DFT results

Compound	Space group	System	Functional	Remark	Result
O$_4$PtSn	Pmn2$_1$, no. 31	-	HSE06	-	calculated direct gap E$_g$^dir 3.16 eV
Ca$_3$N$_5$Y$_3$	P$\bar{1}$, no. 2	-	r2SCAN	-	DOS effective mass m$_d$* of the conduction band 0.33 mₑ; conduction-band effective DOS at room temperature 4.7e+18 cm^-3; CB1–CB2 separation 0.77 eV; effective mass of a hole (m*$_h$) 1.3 mₑ; valence band DOS mass 3.7 mₑ; N$_V$ (300 K) 1.8e+20 cm^-3
C4H7CdN3O6S	P-1	-	r2SCAN+rVV10	-	electron band mass 16.00 mₑ
Al$_9$Mg$_2$Zn	P4/mmm, no. 123	-	r2SCAN	-	maximum ρλ over the transport axes 8.09 ×10⁻¹⁶ Ω m²
AcIn$_2$Mg$_4$	R$\bar{3}$m, no. 166	-	r2SCAN	-	Ac-6d N(E$_F$) per eV per Ac atom 0.79; Ac-5f N(E$_F$) per eV per Ac atom 0.079; In-5s N(E$_F$) per eV per In atom 0.023; In-5p N(E$_F$) per eV per In atom 0.29
AgInMg$_2$Te$_4$	I$\bar{4}$2m, no. 121	-	PBEsol	-	lowest zone-centre optic mode frequency (negative when imaginary) 36.78 cm-1
CaHF (calcium hydride fluoride)	F$\bar{4}$3m, no. 216	-	r2SCAN	-	lowest photon energy hν with α ≥ 10 μm⁻¹ 5.536 eV; R(589 nm) 6.372 %; refractive index at 589 nm 1.675; absorption index k at 589 nm 0.000; refractive index at 193 nm 1.725; absorption index k at 193 nm 0.656
As$_6$O$_{24}$SrZr$_4$	R$\bar{3}$, no. 148	missing oxygen atom, site 18f at 0.01 0.18 0.09	DD-RSH-CAM	-	(2+/0) thermodynamic transition level above the valence band edge 4.43 eV; (2+/0) thermodynamic transition level below the conduction band edge 4.55 eV
Cu$_3$P$_2$V	Cm, no. 8	-	r2SCAN+rVV10	-	D$_{calc}$ 6.73 g cm⁻³; energy relative to competing phases 80 meV/atom; cohesive energy of the solid 4.36 eV atom⁻¹; electronic DOS g(E$_F$) 0.23 per eV per atom
AsCaCuPd$_2$	P4/nmm, no. 129	-	r2SCAN	metallic, and in good metals electrons carry most of the heat	K/μ 3.07; longitudinal acoustic velocity 4.47 km s⁻¹; shear sound velocity 2.13 km s⁻¹; mean sound velocity v$_m$ 2.39 km s⁻¹; T$_D$ 273 K; κ$_{min}$ 0.71 W/mK
AgMn2InS4	I-42m	at 300 K	r2SCAN	-	a-axis lattice thermal conductivity of a single 100 nm grain 1.6 W/mK; κ$_L$ along b in a single 100 nm grain 1.6 W/mK; phonon thermal conductivity in the c direction inside one 100 nm grain 1.4 W/mK
CaF2	-	O migration by the vacancy mechanism, fluorite-type, on F's site, paired with a vacancy of F, charge 0	RPA+ on r2SCAN's orbitals	this method missed its lab check	energy barrier for migration in three dimensions 1.01 eV